With Stillinger-Weber (force field), we obtain for Zn3HgS2Te2 (P3m1) a cell volume V of 202.9 Å³, a number of formula units Z of 1 and a volume per atom of 25.36 Å³.
Calculations on triclinic intermetallic Ir2Ga13 (P-1, triclinic) with r²SCAN yield a volume of the unit cell of 262.7 Å³ and a number of atoms in the cell of 15.
Calculations on trigonal HfSiC2 (P3m1, trigonal) with GGA-PBE yield a cell volume of 106.1 Å³, a number of atoms in the cell of 8 and a volume per atom of 13.27 Å³.
With r²SCAN, we obtain for monoclinic intermetallic Fe2CuCo2Pt4 (C2/m, monoclinic) a unit cell volume (18 atoms) of 241.6 Å³ and a volume per atom of 13.42 Å³.
Calculations on tetragonal niobium tungsten carbide NbWC2 (P4/mmm, tetragonal) with GGA-PBE yield a volume of the conventional unit cell of 43.21 Å³ and a number of atoms in the cell of 4.
Calculations on orthorhombic scandium indium nitride Sc2InN3 (Immm, orthorhombic) with DFT-LDA yield a unit-cell volume of 135.8 Å³ and a number of atoms in the cell of 12.
Calculations on chalcopyrite MgSiN2 (I-42d, tetragonal) with CHGNet 0.3.0 (machine-learned potential) yield a unit cell volume of 173.1 Å³ and a number of formula units Z of 4.
With mBEEF, we obtain for tetragonal yttrium scandium sulfide YScS2 (P4/mmm, tetragonal) a volume of the unit cell of 78.69 Å³, a number of formula units Z of 1 and a volume per atom of 19.67 Å³.
With HSE, we obtain for delta-Al3Ni2 a unit-cell volume (5 atoms) of 67.55 Å³.
Calculations on cubic barium strontium hafnium oxide BaSrHf2O6 (Fm-3m, cubic) with GGA-PBE yield a unit cell volume (40 atoms) of 576.9 Å³.
Calculations on trigonal rubidium gadolinium yttrium telluride Rb2GdYTe4 (P-3m1, trigonal) with r2SCAN+rVV10 yield a unit cell volume of 296.8 Å³, a number of formula units Z of 1 and a volume per atom of 37.10 Å³.
With r2SCAN+rVV10, we obtain for tetragonal Cu2Bi2O2SSe (P4mm, tetragonal) a cell volume (8 atoms) of 131.6 Å³.
With optB88-vdW, we obtain for Ag2HgSnS2TeSe (Cm) a cell volume (16 atoms) of 461.3 Å³.
Calculations on monoclinic manganese cobalt nickel phosphide Mn6CoNiP8 (Cm, monoclinic) with GGA-PBEsol yield a unit-cell volume (32 atoms) of 355.4 Å³.
Calculations on hexagonal intermetallic BaHg5 (P6/mmm, hexagonal) with GGA-PBEsol yield a unit-cell volume of 159.6 Å³, a number of formula units Z of 1 and a volume per atom of 26.60 Å³.
Calculations on tetragonal Ge2OS (P-4m2, tetragonal) with rev-vdW-DF2 yield a volume of the unit cell (Z = 1) of 72.42 Å³ and a volume per atom of 18.11 Å³.
Calculations on trigonal SrSiTeO6 (P312, trigonal) with HSE yield a conventional cell volume (Z = 1) of 115.1 Å³ and a volume per atom of 12.79 Å³.
With GGA-PBEsol, we obtain for tetragonal intermetallic MnCoAl5 (P4/mmm, tetragonal) a conventional cell volume of 100.6 Å³ and a number of formula units Z of 1.
Calculations on triclinic CdPbGePAs (P1, triclinic) with r2SCAN+SOC yield a volume of the conventional unit cell (Z = 1) of 124.8 Å³ and a volume per atom of 24.96 Å³.
With r²SCAN, we obtain for rhombohedral ZnGaAsS (R3m, rhombohedral) a conventional cell volume (hexagonal axes, 12 atoms) of 255.2 Å³.
With r2SCAN+rVV10, we obtain for tetragonal lanthanum yttrium scandium oxide La2YScO (P4/mmm, tetragonal) a conventional cell volume of 127.0 Å³, a number of atoms in the cell of 5 and a volume per atom of 25.41 Å³.
Calculations on orthorhombic Ba2MgInZn2Ga4 (C222, orthorhombic) with GGA-PBEsol yield a conventional cell volume (20 atoms) of 459.3 Å³ and a volume per atom of 22.97 Å³.
Calculations on Sc2HfCu (P4/mmm) with r²SCAN yield a cell volume of 80.51 Å³, a number of formula units Z of 1 and a volume per atom of 20.13 Å³.
With r²SCAN, we obtain for tetragonal samarium actinium vanadium oxide Sm2AcV3O12 (I41/amd, tetragonal) a volume of the conventional unit cell of 1068 Å³, a number of formula units Z of 4 and a volume per atom of 14.83 Å³.
Calculations on α-ThC2 (C2/c, monoclinic) with r²SCAN yield a cell volume V (12 atoms) of 188.0 Å³.
Calculations on cubic intermetallic TaWMoNi (F-43m, cubic) with GGA-PBE yield a unit cell volume of 245.1 Å³ and a number of atoms in the cell of 16.
Calculations on monoclinic Ga2S3 with HSE yield a cell volume (Z = 4) of 442.0 Å³.
With PET-OMat-S (machine-learned potential), we obtain for monoclinic platinum copper telluride PtCuTe4 (P2/m, monoclinic) a volume of the unit cell of 150.3 Å³ and a number of atoms in the cell of 6.
With r²SCAN, we obtain for monoclinic LaRuGeSi (P21/m, monoclinic) a volume of the conventional unit cell of 157.7 Å³ and a number of atoms in the cell of 8.
With r2SCAN+rVV10, we obtain for In2AlN3 (Cmc21) a cell volume (Z = 4) of 324.0 Å³.
Calculations on monoclinic magnesium cadmium zinc oxide Mg3CdZn4O8 (Pm, monoclinic) with PET-OMAD-S+D3(BJ) (machine-learned potential) yield a volume of the unit cell of 193.3 Å³ and a number of atoms in the cell of 16.
Calculations on rhombohedral chromium manganese cobalt silicide CrMn4Co10Si5 (R-3m, rhombohedral) with r²SCAN yield a cell volume (hexagonal axes) of 653.4 Å³ and a number of atoms in the cell of 60.